{"formula": "La3Ni8Ag", "sg": "#160", "xc": "r2SCAN meta-GGA", "principal EFG component V_zz at the Ag site [×10²¹ V/m²]": -0.73, "(V_xx − V_yy)/V_zz at the Ag site": 0.00}
{"formula": "K4CuAuSb2", "sg": "C2/m", "case": "121Sb Mössbauer spectrum", "xc": "r2SCAN+rVV10", "Sb isomer shift relative to InSb [mm/s]": 1.25, "Mössbauer quadrupole coupling of antimony [mm/s]": -5.48, "principal EFG component V_zz at the Sb site [×10²¹ V/m²]": 12.5, "(V_xx − V_yy)/V_zz at the Sb site": 0.28}
{"formula": "YRuAl5", "sg": "#123", "xc": "r2SCAN meta-GGA", "interband contribution to ε_2 at 3 eV": 14, "interband contribution to ε_2 at 5 eV": 11}
{"formula": "Mn2Fe3Si", "sg": "#194", "case": "substrate: Cu(111)", "xc": "r2SCAN meta-GGA", "strain ε at the optimal simple lattice match with Cu(111) [%]": 5.7, "lattice mismatch strain on Cu(111) (best symmetry-preserving match) [%]": 5.7, "misfit strain for the best simple symmetry-preserving match to Cu(111) [%]": 5.7, "smallest commensurate supercell area on Cu(111) with at most 2% strain [Å²]": 138}
{"formula": "Na2Li2TiS2O2", "sg": "C2/m", "case": "at 16 GPa", "xc": "mBJ", "median optical transition energy [eV]": 5.349}
{"formula": "ZnMoF6", "sg": "#12", "xc": "r2SCAN+U+rVV10", "DOS effective mass m*_DOS (holes) [m₀]": 9.3, "effective density of states for holes at T = 300 K [per cm³]": 7.1e+20, "separation of the two highest valence bands in the VBM spin channel [eV]": 0.32}
{"formula": "Al2Si2O7", "sg": "#12", "xc": "GGA-PBEsol", "mean atomic volume [Å^3/atom]": 9.8}
{"formula": "Zr6PtZn", "sg": "#200", "xc": "DFT-LDA", "density of electronic states g(E) within roughly 0.2 eV on either side of the Fermi level [states/eV per atom]": 1.262}